## La2YSi2 in P4/mbm
r²SCAN results
conventional cell volume (10 atoms): 270.7 Å³

## CoMn2S3 in Cmc21
r2SCAN+rVV10 results
conventional cell volume: 479.0 Å³
number of formula units Z: 4
volume per atom: 19.96 Å³

## Ru6CoSi7 in P4/mmm
BEEF-vdW results
conventional cell volume: 173.9 Å³
number of formula units Z: 1
volume per atom: 12.42 Å³

## La2GaScO6 in R-3
LDA results
conventional cell volume (hexagonal axes): 360.5 Å³
number of atoms in the cell: 30

## VWSi in P-62m
PBEsol results
conventional cell volume: 124.9 Å³
number of formula units Z: 3
volume per atom: 13.88 Å³

## Sr3Sb2O8 in R-3m
r²SCAN results
conventional cell volume (hexagonal axes, 39 atoms): 615.0 Å³
volume per atom: 15.77 Å³

## Co3Pd in Pmmn
SevenNet-l3i5 (machine-learned potential) results
conventional cell volume (Z = 2): 99.42 Å³
volume per atom: 12.43 Å³

## Nb2WGe2 in P4/mbm
PBEsol results
conventional cell volume (10 atoms): 158.9 Å³

## copper
PBEsol results
conventional cell volume: 44.84 Å³
number of atoms in the cell: 4
volume per atom: 11.21 Å³

## InB5N5P in Cm
PBE+D3(BJ) results
conventional cell volume: 300.2 Å³
number of atoms in the cell: 24

## Cu9SbAs2S12 in I-42m
r²SCAN results
conventional cell volume (Z = 2): 889.4 Å³

## BP in P63/mmc
vdW-DF3-opt2 results
conventional cell volume: 41.65 Å³
number of formula units Z: 2
volume per atom: 10.41 Å³

## tetragonal CsAuBr3 perovskite
PBEsol results
conventional cell volume: 660.8 Å³
number of atoms in the cell: 20
volume per atom: 33.04 Å³

## yttrium oxytungstate in I-42m
r²SCAN results
conventional cell volume (36 atoms): 467.3 Å³

## CoFe in Amm2
PBE results
conventional cell volume (Z = 6): 136.9 Å³

## Mg2TiSnO6 in R3
MACE-MPA-0+D3(BJ) (machine-learned potential) results
conventional cell volume (hexagonal axes, 30 atoms): 328.8 Å³